DFT results

zinc-blende AlN by SevenNet-l3i5 (machine-learned potential) => volume of the unit cell (8 atoms) 85.26 Å³, volume per atom 10.66 Å³